DFT results

| Crystal | Space group | System | experiment | Theory | Result |
|---|---|---|---|---|---|
| V2Ga4Ge | #127 | - | - | r2SCAN+rVV10 | E_f -0.25 eV atom⁻¹ |
| AgHg2AsBr2 | #122 | - | - | r2SCAN | average electron effective mass 0.16 m0 |
| CdI2-type hafnium diselenide | - | 2D sheet, layer number N = 1 | - | PBE+D3(BJ) | E_f -1.23 eV atom⁻¹ |
| gamma-copper(I) bromide | #216 | - | band gap 2.91 eV (γ, 298 K, direct) | HSE06 | calculated bandgap energy 2.16 eV |
| CoNiSi4 | #166 | - | - | phonons alone in r2SCAN, at 300 K | electron λ_mfp (300 K, r2SCAN) 23.1 nm |
| α-zirconium | #194 | - | - | PBE | density of states within about 0.4 eV of the Fermi energy 1.121 states/eV per atom |
| K2(BF4)F | #14 | - | - | r2SCAN | high-frequency relative permittivity 1.89 |
| wurtzite AlP | P63mc | - | - | PBEsol | arithmetic mean of the Voigt and Reuss shear moduli 44.31 GPa; modulus of elasticity (Hill average) 113.6 GPa; elastic constant C11 152.1 GPa; elastic constant C12 60.91 GPa; elastic constant C13 45.44 GPa |